Calculated properties

Within r²SCAN, Au2F8Pd (P21/c, monoclinic) (600 K) is found to have a frequency below which heat is carried in 100 nm grains (50%) of 37 cm-1 and a frequency below which heat is carried in 100 nm grains (90%) of 119 cm-1.
Ca2MgSb2 (Cmc21, orthorhombic) (300 K) was studied in r²SCAN+rVV10, where its frequency below which heat is carried in 100 nm grains (50%) equals 46 cm-1 and its frequency below which heat is carried in 100 nm grains (90%) equals 107 cm-1.
Within r²SCAN+U, FeAs3O9 (Cc) (at 300 K) is found to have a frequency below which heat is carried in 100 nm grains (50%) of 47 cm-1 and a frequency below which heat is carried in 100 nm grains (90%) of 171 cm-1.
La2OS2 (P21/c) (at 300 K) was studied in r²SCAN, where its frequency below which heat is carried in 100 nm grains (50%) equals 54 cm-1 and its frequency below which heat is carried in 100 nm grains (90%) equals 139 cm-1.